RbAu (space group P42/mmc)
functional: DFT (r2SCAN)
heat of formation: -0.23 eV per atom

SnWO4 (stannous tungstate) (space group I4_1/a)
functional: r²SCAN+rVV10
heat of formation: -1.98 eV per atom
experiment: SnWO4 (phase not stated): formation enthalpy -1163 kJ/mol (298 K)